First-principles data

## calcium tantalum niobium oxide (CaTaNbO6) [Cm, #8]
PBEsol results
unit cell volume: 245.6 Å³
number of formula units Z: 2

## ZrOs2 intermetallic [P63/mmc, #194]
PBEsol results
unit cell volume (12 atoms): 197.5 Å³

## Sc2Mg [P63/mmc]
PET-MAD-S 1.6 (machine-learned potential) results
unit cell volume: 147.3 Å³
number of atoms in the cell: 6
volume per atom: 24.55 Å³

## tungsten platinum sulfide (WPtS4) [P-3m1, #164]
GFN1-xTB (tight binding) results
remark: doubtful: it relaxed to a cell whose proportions differ from the given one's by over 8%
unit cell volume: 99.52 Å³
number of atoms in the cell: 6

## MoPd5Cu2 intermetallic [Fmmm, #69]
PBEsol results
remark: doubtful: it relaxed to a cell whose proportions differ from the given one's by over 8%
unit cell volume (32 atoms): 441.4 Å³

## LiH3N3C3O3Cl [R3m, #160]
LDA results
unit cell volume (hexagonal axes, Z = 3): 453.0 Å³

## Ca11Cu4In9 intermetallic [Cmmm, #65]
r2SCAN results
unit cell volume: 1223 Å³
number of atoms in the cell: 48
volume per atom: 25.48 Å³

## YTeI [Pmmn]
rev-vdW-DF2 results
unit cell volume (6 atoms): 226.2 Å³

## Cu2PS4 [I-42m, #121]
r2SCAN+D3(BJ)-ATM results
unit cell volume (Z = 2): 264.4 Å³

## CdAg2SiSeTe3 [Cm, #8]
HSE06 results
unit cell volume: 482.9 Å³
number of formula units Z: 2

## L10 manganese aluminum
PBEsol results
unit cell volume: 25.49 Å³
number of atoms in the cell: 2

## molybdenum oxide (Mo6O11) [P-1, #2]
r2SCAN+U results
unit cell volume (34 atoms): 401.5 Å³

## RbI3 [I4/mmm]
PBEsol results
unit cell volume (8 atoms): 326.6 Å³

## barium cuprate [P4/mmm, #123]
OFR2 results
unit cell volume: 59.15 Å³
number of atoms in the cell: 4

## calcium copper oxide (CaCu2O2) [I41/amd, #141]
r2SCAN results
unit cell volume: 261.2 Å³
number of atoms in the cell: 20

## caesium hydride [P63/mmc, #194]
r2SCAN results
unit cell volume: 126.1 Å³
number of formula units Z: 2

## ZrSe2Cl2 [C2/m, #12]
rev-vdW-DF2 results
unit cell volume (20 atoms): 495.8 Å³
volume per atom: 24.79 Å³

## strontium calcium copper nitride (SrCa3Cu4N4) [Imm2, #44]
r2SCAN results
unit cell volume: 399.8 Å³
number of formula units Z: 2
volume per atom: 16.66 Å³

## Sr4SeO3 [Pm-3m, #221]
PBE results
unit cell volume: 173.7 Å³
number of atoms in the cell: 8

## MgAgPdAl2 [P-1]
r2SCAN results
unit cell volume (10 atoms): 166.4 Å³

## calcium indium bromide (Ca2InBr5) [Cmcm, #63]
r2SCAN+rVV10 results
unit cell volume (32 atoms): 1054 Å³

## Ti2W3Ni intermetallic [C2, #5]
EAM (force field) results
remark: doubtful
unit cell volume (Z = 2): 192.4 Å³
volume per atom: 16.03 Å³

## La8RuAg2C [P-1]
r2SCAN results
unit cell volume: 370.0 Å³
number of formula units Z: 1

## Dy3Tl5 intermetallic [Cmcm, #63]
PBE results
unit cell volume (Z = 4): 869.8 Å³